{"formula": "CuLaS2SeSn", "sg": "Cmcm, No. 63", "xc": "DFT (r2SCAN)", "nearest-neighbour Cu–S distance [Å]": 2.31, "nearest-neighbour Cu–Se distance [Å]": 2.52, "nearest-neighbour La–S distance [Å]": 2.88, "nearest-neighbour Sn–S distance [Å]": 2.96}
{"formula": "Cl6LiPaTl", "sg": "P-31c, No. 163", "xc": "r²SCAN+rVV10", "nearest-neighbour Li–Cl distance [Å]": 2.58, "nearest-neighbour Pa–Cl distance [Å]": 2.65, "nearest-neighbour Tl–Cl distance [Å]": 3.15}
{"formula": "FrO6Os2", "sg": "Fd-3m, No. 227", "xc": "DFT (r2SCAN)", "nearest-neighbour Os–O distance [Å]": 1.91, "nearest-neighbour Fr–O distance [Å]": 3.17}
{"formula": "CsO8P2W", "sg": "C2/m, No. 12", "xc": "r²SCAN+U", "nearest-neighbour P–O distance [Å]": 1.48, "nearest-neighbour W–O distance [Å]": 1.95, "nearest-neighbour Cs–O distance [Å]": 3.13}
{"formula": "Sc2Te", "sg": "C2/m", "xc": "r²SCAN+rVV10", "nearest-neighbour Sc–Te distance [Å]": 2.88}
{"formula": "Al2Ti2Zr", "sg": "P4/mbm, No. 127", "xc": "DFT (r2SCAN)", "closest Al–Al contact distance [Å]": 2.58, "nearest-neighbour Ti–Al distance [Å]": 2.68, "nearest-neighbour Zr–Al distance [Å]": 2.98}
{"formula": "Br2Cl2MnRb2", "sg": "Immm, No. 71", "xc": "r²SCAN+U+rVV10", "nearest-neighbour Mn–Cl distance [Å]": 2.46, "nearest-neighbour Mn–Br distance [Å]": 2.77, "nearest-neighbour Rb–Cl distance [Å]": 3.17}
{"formula": "LiCmW2O8", "sg": "P-1, No. 2", "xc": "DFT (r2SCAN)", "nearest-neighbour W–O distance [Å]": 1.75, "nearest-neighbour Li–O distance [Å]": 1.92, "nearest-neighbour distance d(Cm–O) [Å]": 2.39}
{"formula": "CaMoO4", "sg": "C2/m, No. 12", "xc": "DFT (r2SCAN)", "nearest-neighbour Mo–O distance [Å]": 1.74, "nearest-neighbour Ca–O distance [Å]": 2.26}
{"formula": "Mg13Mn", "sg": "C2/m, No. 12", "xc": "DFT (r2SCAN)", "nearest-neighbour Mg–Mn distance [Å]": 2.86, "closest Mg–Mg contact distance [Å]": 2.93}
{"formula": "Ba3Np2O7", "sg": "I4/mmm, No. 139", "xc": "DFT (r2SCAN)", "nearest-neighbour Np–O distance [Å]": 2.22, "nearest-neighbour Ba–O distance [Å]": 2.52}
{"formula": "Mn3Sc2Si", "sg": "P6_3/mmc, No. 194", "xc": "DFT (r2SCAN)", "closest Mn–Mn contact distance [Å]": 2.56, "nearest-neighbour Mn–Si distance [Å]": 2.57, "nearest-neighbour Sc–Mn distance [Å]": 2.99}
{"formula": "ErNa3Nd2S6", "sg": "C2/m, No. 12", "xc": "DFT (r2SCAN)", "nearest-neighbour Er–S distance [Å]": 2.74, "nearest-neighbour Nd–S distance [Å]": 2.84, "nearest-neighbour Na–S distance [Å]": 2.91}
{"formula": "Al3Ir2", "sg": "P-3m1, No. 164", "xc": "DFT (r2SCAN)", "nearest-neighbour Ir–Al distance [Å]": 2.49}
{"formula": "BeCs2S4V", "sg": "Fddd, No. 70", "xc": "r²SCAN+rVV10", "nearest-neighbour Be–S distance [Å]": 2.13, "nearest-neighbour V–S distance [Å]": 2.20, "nearest-neighbour Cs–S distance [Å]": 3.54}
{"formula": "CaFe4Si4Zr", "sg": "P4/mmm, No. 123", "xc": "DFT (r2SCAN)", "closest Si–Si contact distance [Å]": 2.31, "nearest-neighbour Fe–Si distance [Å]": 2.36, "nearest-neighbour Zr–Si distance [Å]": 2.91, "nearest-neighbour Ca–Si distance [Å]": 2.94}